Computed values

According to GGA-PBEsol, LaScIn (No. 129) has a heat of formation of -0.35 eV per atom. At the PET-OMat-S (machine-learned potential) level, Ni4CuIn5 (No. 156) shows a heat of formation of 0.12 eV per atom. According to SCAN, Ti7Bi (I4/mmm) (remark: doubtful: it includes the strain energy of another functional's geometry) has a heat of formation of -0.08 eV per atom. According to GGA-PBEsol, Sr2HfTe4 (No. 55) has a heat of formation of -1.26 eV per atom. According to r2SCAN+U, K2Co2PtO6 (No. 12) has a heat of formation of -1.32 eV per atom. At the optB88-vdW level, Y2AgSn (P4/mmm) shows a heat of formation of -0.51 eV per atom. At the r2SCAN+U level, Mg11V5O16 (P4/mmm) shows a heat of formation of -2.75 eV per atom. According to HSE, PdNiBi (P-62m) has a heat of formation of -0.14 eV per atom. According to r2SCAN+rVV10, KTi2Se4 (P2/m) has a heat of formation of -1.41 eV per atom. According to HSE, CuAu-I Ga0.5Al0.5As has a heat of formation of -0.53 eV per atom. According to r2SCAN+rVV10, Fr2YInCl6 (No. 225) has a heat of formation of -2.23 eV per atom. According to r2SCAN+rVV10, ScPu2Br6 (No. 12) has a heat of formation of -1.77 eV per atom.